First-principles data

Calculations on tetragonal NpPaTl₂O₆ (I4/mmm) with HSE06 hybrid DFT yield a computed band-gap energy of 3.1 eV.
With HSE06 hybrid DFT, we obtain for B3 BeSe (-3% isotropic strain within the (111) plane) a computed band-gap energy of 3.2 eV. In experiments on unstrained BeSe (F-43m), the band gap is 4.0 eV.
Calculations on orthorhombic Pd₂FrF₅ (Imma) with HSE06 hybrid DFT yield a computed band-gap energy of 2.7 eV.
With HSE06 hybrid DFT, we obtain for tetragonal Sn₂ZnMgAs₄ (I4̄) a computed band-gap energy of 0.9 eV.
Calculations on CdZnS2 (P3m1) (+2% biaxial strain in the (0001) plane) with PBE0@PBE yield a computed band-gap energy of 3.2 eV.
With r2SCAN+rVV10, we obtain for rhombohedral Bi₃Te₂Se₂ (R3̄m) a computed band-gap energy of 0.0 eV.
Calculations on triclinic RhAgF₆ (P1̄) with HSE06 hybrid DFT yield a computed band-gap energy of 1.6 eV.
With HSE06 hybrid DFT, we obtain for Y2SbAs (P63/mmc) a computed band-gap energy of 0.0 eV.